Simulation summary

formula, symmetry, functional, result
Rh6 Sc1 Zr1, P6_3/mmc, r²SCAN, wavelength (dip in reflectance) 480 nm; reflectance (dip in reflectance) 51 %
Au2 Ca1 Ge1 Sn1, P4/nmm, r²SCAN, field gradient Vzz (Ca) 0.70 ×10²¹ V/m²; field gradient's asymmetry (Ca) 0.00; quadrupole coupling size (Ca) 0.694 MHz; highest NQR line (Ca) 0.149 MHz; field gradient Vzz (Sn) -8.43 ×10²¹ V/m²; field gradient's asymmetry (Sn) 0.00